| Formula | Symmetry | Theory | Remark | Result |
|---|---|---|---|---|
| Ba3SnO | Imma, #74 | r²SCAN + spin-orbit coupling | The undoped crystal's own electrons and holes change the coefficient by 10 μV/K or more up to 10¹⁹ per cm³ at 300 K, up to 10²⁰ at 600 K and up to 10²⁰ at 900 K, and the second set's often at heavier doping and lower temperature too. Those values hang on the gap, and on giving electrons and holes the same relaxation time. r2SCAN can close a real gap | undoped Seebeck coefficient (a, 300 K) -6 μV/K; undoped Seebeck coefficient (a, 600 K) 23 μV/K; undoped Seebeck coefficient (a, 900 K) 22 μV/K; undoped Seebeck coefficient (b, 300 K) -2 μV/K; undoped Seebeck coefficient (b, 600 K) 26 μV/K; undoped Seebeck coefficient (b, 900 K) 26 μV/K |
| Mg2Rh5GeB2 | P4/mbm, #127 | r²SCAN + spin-orbit coupling | The undoped crystal's own electrons and holes change the coefficient by 10 μV/K or more up to 10²⁰ per cm³ at 300 K, up to 10²⁰ at 600 K and up to 10²¹ at 900 K, and the second set's often at heavier doping and lower temperature too. Those values hang on the overlap, and on giving electrons and holes the same relaxation time. r2SCAN can close a real gap | undoped Seebeck coefficient (300 K) 22 μV/K; undoped Seebeck coefficient (600 K) 26 μV/K; undoped Seebeck coefficient (900 K) 28 μV/K |
| ErPdSb | F-43m, #216 | DFT-HSE06 | - | undoped Seebeck coefficient (300 K) 285 μV/K; undoped Seebeck coefficient (600 K) 133 μV/K; undoped Seebeck coefficient (900 K) 81 μV/K |
| HgCdS2 | Pna21 | r²SCAN + spin-orbit coupling | The undoped crystal's own electrons and holes change the coefficient by 10 μV/K or more up to 10¹⁹ per cm³ at 900 K, and the second set's often at heavier doping and lower temperature too. Those values hang on the gap, and on giving electrons and holes the same relaxation time. r2SCAN usually makes a gap too narrow. HSE06 gives these bands a gap of 1.33 eV | undoped Seebeck coefficient (600 K) -487 μV/K; undoped Seebeck coefficient (900 K) -315 μV/K |
| Ca4Hf4O11 | Pm, #6 | r²SCAN + spin-orbit coupling | The undoped crystal's own electrons and holes change the coefficient by 10 μV/K or more up to 10¹⁸ per cm³ at 900 K, and the second set's often at heavier doping and lower temperature too. Those values hang on the gap, and on giving electrons and holes the same relaxation time. r2SCAN usually makes a gap too narrow. HSE06 gives these bands a gap of 1.52 eV | undoped Seebeck coefficient (best conducting, 600 K) -302 μV/K; undoped Seebeck coefficient (best conducting, 900 K) -237 μV/K; undoped Seebeck coefficient (second, 600 K) 517 μV/K; undoped Seebeck coefficient (second, 900 K) 410 μV/K; undoped Seebeck coefficient (third, 600 K) 304 μV/K; undoped Seebeck coefficient (third, 900 K) 157 μV/K |
| Cu3NbSe3S | R3m, #160 | r²SCAN + spin-orbit coupling | - | undoped Seebeck coefficient (900 K) 80 μV/K |
| anti-Ruddlesden-Popper Ca4Sb2O | I4/mmm, #139 | r²SCAN + spin-orbit coupling | - | undoped Seebeck coefficient (a, 600 K) -303 μV/K; undoped Seebeck coefficient (a, 900 K) -208 μV/K; undoped Seebeck coefficient (c, 600 K) 380 μV/K; undoped Seebeck coefficient (c, 900 K) 266 μV/K |
| PtSnTe | Pca21 | HSE06 + spin-orbit coupling | - | undoped Seebeck coefficient (300 K) 143 μV/K; undoped Seebeck coefficient (600 K) 106 μV/K; undoped Seebeck coefficient (900 K) 69 μV/K |
| Ba2RhTeO6 | R-3m | HSE06 + spin-orbit coupling | - | undoped Seebeck coefficient (a, 900 K) 708 μV/K |
| CdAlAsSe | R3m, #160 | r²SCAN + spin-orbit coupling | - | undoped Seebeck coefficient (a, 900 K) -525 μV/K; undoped Seebeck coefficient (c, 900 K) -773 μV/K |
| rubidium-intercalated graphite (RbC8) | - | r²SCAN + spin-orbit coupling | The undoped crystal's own electrons and holes change the coefficient by 10 μV/K or more up to 10²¹ per cm³ at 300 K, up to 10²¹ at 600 K and up to 10²¹ at 900 K, and the second set's often at heavier doping and lower temperature too. Those values, of which some even have their sign reversed, hang on the overlap, and on giving electrons and holes the same relaxation time. r2SCAN can close a real gap. HSE06 gives these bands no gap | undoped Seebeck coefficient (600 K) -14 μV/K; undoped Seebeck coefficient (900 K) -20 μV/K |
| SmMgTl | P-62m, #189 | r²SCAN + spin-orbit coupling | The undoped crystal's own electrons and holes change the coefficient by 10 μV/K or more up to 10²⁰ per cm³ at 300 K, up to 10²⁰ at 600 K and up to 10²¹ at 900 K, and the second set's often at heavier doping and lower temperature too. Those values, of which some even have their sign reversed, hang on the overlap, and on giving electrons and holes the same relaxation time. r2SCAN can close a real gap. In the DFT code and without spin-orbit coupling, HSE06 gives these bands no gap | undoped Seebeck coefficient (a, 300 K) -19 μV/K; undoped Seebeck coefficient (a, 600 K) -34 μV/K; undoped Seebeck coefficient (a, 900 K) -43 μV/K; undoped Seebeck coefficient (c, 300 K) -54 μV/K; undoped Seebeck coefficient (c, 600 K) -37 μV/K; undoped Seebeck coefficient (c, 900 K) -7 μV/K |